Calculated properties

With HSE06 hybrid DFT, we obtain for La3Pt2AuIn3 (P-62m) a volume of the unit cell (9 atoms) of 219.3 Å³. With HSE06 hybrid DFT, we obtain for KRbNaBiF6 (F-43m) a volume of the unit cell of 737.1 Å³, a number of formula units Z of 4 and a volume per atom of 18.43 Å³. With PBEsol0, we obtain for Pb6S5Se (C2/m) a volume of the unit cell of 626.6 Å³, a number of formula units Z of 2 and a volume per atom of 26.11 Å³. With r2SCAN meta-GGA, we obtain for sodium zirconium bismuth telluride (NaZr2BiTe2) (R-3m) a volume of the unit cell (hexagonal axes) of 506.1 Å³, a number of formula units Z of 3 and a volume per atom of 28.12 Å³. With PET-OMat-S (machine-learned potential), we obtain for Hg2ZnSeTe2 (Cm) a volume of the unit cell (12 atoms) of 386.6 Å³ and a volume per atom of 32.22 Å³. Calculations on Ca3Au6Si2Ge4 (Fmm2) with PET-OMat-S (machine-learned potential) yield a volume of the unit cell (Z = 4) of 1237 Å³. With r2SCAN meta-GGA, we obtain for Mg3AsN (Pnma) a volume of the unit cell of 299.6 Å³ and a number of atoms in the cell of 20. With r2SCAN meta-GGA, we obtain for cesium potassium silver fluoride (Cs2KAgF6) (Fm-3m) a volume of the unit cell of 780.8 Å³, a number of formula units Z of 4 and a volume per atom of 19.52 Å³. With revPBE+D3, we obtain for TaCl5 (tantalum pentachloride) (C2/m) a volume of the unit cell (Z = 12) of 1896 Å³. With rVV10, we obtain for Sc2Ge2SeS4 (P3m1) a volume of the unit cell of 197.1 Å³ and a number of atoms in the cell of 9. Calculations on lanthanum iron phosphide (LaFe9P5) (P6_3/mmc) with DFT (PBE) yield a volume of the unit cell (30 atoms) of 390.3 Å³. Calculations on Ba2CuTeS5 (Cmc21) with r2SCAN+rVV10 yield a volume of the unit cell of 906.5 Å³, a number of atoms in the cell of 36 and a volume per atom of 25.18 Å³. Calculations on YScIn (I4mm) with r2SCAN meta-GGA yield a volume of the unit cell of 156.8 Å³ and a number of atoms in the cell of 6. With PBE0, we obtain for aragonite (calcium carbonate) a volume of the unit cell (Z = 4) of 227.8 Å³ and a volume per atom of 11.39 Å³. With r2SCAN meta-GGA, we obtain for Nb3WCrSiB2 (Fmm2) a volume of the unit cell (64 atoms) of 827.5 Å³. With PET-OMat-S (machine-learned potential), we obtain for NbC (niobium carbide) (Immm) a volume of the unit cell of 45.70 Å³ and a number of atoms in the cell of 4.